DFT results

GeO6Ti2Zn in R3 | r2SCAN meta-GGA | unit-cell volume (hexagonal axes) 331.8 Å³ | number of formula units Z 3
TbInO3 in P63cm | r2SCAN0 | conventional cell volume (Z = 6) 416.7 Å³
rhombohedral C6Ca | r2SCAN+SOC | cell volume (hexagonal axes) 217.1 Å³ | number of atoms in the cell 21
Mg4BeCdTe6 in Cm | DFT (PBEsol) | unit cell volume 751.5 Å³ | number of formula units Z 2
O3SiZn in C2/m | rigid-ion Morse (force field) (remark: doubtful: it relaxed to a cell whose proportions differ from the given one's by over 8%) | unit cell volume 215.7 Å³ | number of formula units Z 4
RhCoAl2 in Fm-3m | SCAN+rVV10 | conventional cell volume 192.9 Å³ | number of atoms in the cell 16
Au4Ni in I4/mmm | r2SCAN+rVV10 | volume of the conventional unit cell 158.2 Å³ | number of formula units Z 2
AlCuTi2 in P4/mmm | HSE12 | unit-cell volume 60.56 Å³ | number of formula units Z 1
Ca2F3H3O3Zn in Cm | r2SCAN meta-GGA | conventional cell volume (Z = 2) 297.3 Å³
TiCoGe in P-62m | SevenNet-0 (machine-learned potential) | conventional cell volume 124.1 Å³ | number of atoms in the cell 9 | volume per atom 13.79 Å³
BaC2 in P6/mmm | DFT-LDA | conventional cell volume (Z = 1) 36.64 Å³
WCu3Si8P12 in P1 | r2SCAN meta-GGA | unit cell volume 434.9 Å³ | number of formula units Z 1
Hf2TiC3 in Immm | PET-OMat-S (machine-learned potential) | cell volume V (Z = 2) 141.7 Å³ | volume per atom 11.81 Å³
Ge2HfMgO5 in P3m1 | rVV10 | cell volume 138.0 Å³ | number of formula units Z 1 | volume per atom 15.34 Å³
Cu2GeMgSe4 in I-42m | r2SCAN meta-GGA | unit cell volume (Z = 2) 361.8 Å³ | volume per atom 22.61 Å³
S11Ta2Tl4 in P-1 | PBE0 | volume of the conventional unit cell (Z = 2) 957.1 Å³